Calculated properties

formula  space group  case  functional  result
tetragonal NiRhZn4  I4/mmm  -  r²SCAN  mass density 7.484 g/cc; average nearest-neighbor distance ⟨dNN⟩ 2.484 angstrom; a 5.894 angstrom; c-axis lattice parameter 5.405 angstrom; ⟨dNN⟩ (Zn site, 4-fold coordination) 2.484 angstrom
ScPd3B  Pm-3m  on the lattice of LaPd3B  HISS  Voigt-Reuss-Hill Poisson ratio ν_VRH 0.455
trigonal CGe5Si5Sn  P3m1  -  GFN1-xTB (tight binding)  volume per atom 21.6 Å³/atom
Ag8MnIn7Te12Se3I  P1  -  r²SCAN+rVV10  K0 43 GPa